{"compound": "orthorhombic WNiAl", "space_group": "Cmmm", "method": "r²SCAN+rVV10", "cell volume V [Å³]": 160.8, "number of formula units Z": 4}
{"compound": "Nb2MoReS8", "space_group": "Pmm2", "method": "LDA", "volume of the unit cell [Å³]": 207.2, "number of atoms in the cell": 12}
{"compound": "tetragonal Mg₅ZnO₆", "space_group": "P4̄m2", "method": "r²SCAN+D3(BJ)", "unit cell volume [Å³]": 171.5, "number of atoms in the cell": 12}
{"compound": "cubic rubidium auride", "space_group": "Pm3̄m", "method": "RPBE", "cell volume V [Å³]": 84.96, "number of formula units Z": 1}
{"compound": "matlockite (PbFCl)", "method": "PBE", "unit-cell volume (6 atoms) [Å³]": 126.5}
{"compound": "tetragonal MgSc₂Sn₂", "space_group": "P4/mbm", "method": "PBEsol", "unit-cell volume [Å³]": 227.0, "number of atoms in the cell": 10, "volume per atom [Å³]": 22.70}
{"compound": "triclinic NaSiO₂(OH)", "space_group": "P1", "method": "r²SCAN+rVV10", "unit cell volume (12 atoms) [Å³]": 136.7}
{"compound": "rhombohedral BiZnO₃", "space_group": "R3", "method": "r²SCAN", "cell volume (hexagonal axes) [Å³]": 380.4, "number of atoms in the cell": 30}
{"compound": "perovskite europium manganite", "method": "r²SCAN+U, at 300 K with vibrations", "unit cell volume [Å³]": 230.4, "number of atoms in the cell": 20, "volume per atom [Å³]": 11.52}
{"compound": "orthorhombic Co₄CuNiAl₂", "space_group": "Cmmm", "method": "PBEsol", "volume of the unit cell (Z = 2) [Å³]": 177.3, "volume per atom [Å³]": 11.08}
{"compound": "tetragonal RbMn₂AsTe", "space_group": "I4mm", "method": "r²SCAN+rVV10", "volume of the conventional unit cell (10 atoms) [Å³]": 270.6}
{"compound": "rock salt zirconium carbide", "space_group": "Fm3̄m", "method": "PBE", "unit cell volume (8 atoms) [Å³]": 104.4}
{"compound": "Ti5Pb3", "space_group": "Cmmm", "method": "PBEsol", "volume of the unit cell [Å³]": 303.3, "number of formula units Z": 2}
{"compound": "cinnabar-type cadmium telluride", "space_group": "P3₂21", "method": "Stillinger-Weber (force field)", "volume of the conventional unit cell (Z = 3) [Å³]": 192.3}
{"compound": "BaFe2P4", "space_group": "I4/mmm", "method": "r²SCAN", "unit cell volume [Å³]": 249.2, "number of atoms in the cell": 14}
{"compound": "BeBr2", "space_group": "Ibam", "method": "r²SCAN+D3(BJ)", "cell volume [Å³]": 316.8, "number of formula units Z": 4}
{"compound": "Sc3InN4", "space_group": "Pm-3m", "method": "r²SCAN", "volume of the conventional unit cell [Å³]": 93.77, "number of atoms in the cell": 8}
{"compound": "monoclinic Li₃Zn₂SbO₆", "space_group": "C2/m", "method": "r²SCAN", "conventional cell volume (24 atoms) [Å³]": 230.9}
{"compound": "orthorhombic VPtB", "space_group": "Cmcm", "method": "PBEsol", "unit cell volume (Z = 4) [Å³]": 132.3}
{"compound": "Sc4CoPd2Zn", "space_group": "R-3m", "method": "r²SCAN+rVV10", "unit cell volume (hexagonal axes, 24 atoms) [Å³]": 411.2, "volume per atom [Å³]": 17.13}
{"compound": "orthorhombic Hf₁₁ZrFe₂Ni₂", "space_group": "Amm2", "method": "PBEsol", "unit-cell volume (32 atoms) [Å³]": 581.1, "volume per atom [Å³]": 18.16}
{"compound": "hexagonal tungsten trifluoride", "space_group": "P6₃/mcm", "method": "r²SCAN+rVV10", "unit-cell volume [Å³]": 111.8, "number of atoms in the cell": 8}
{"compound": "hexagonal RbPbP", "space_group": "P6₃mc", "method": "PET-MAD-S 1.6+D3(BJ) (machine-learned potential)", "volume of the unit cell [Å³]": 194.8, "number of formula units Z": 2, "volume per atom [Å³]": 32.46}
{"compound": "CdSn3Te4", "space_group": "P-43m", "method": "LDA", "cell volume (8 atoms) [Å³]": 326.4, "volume per atom [Å³]": 40.80}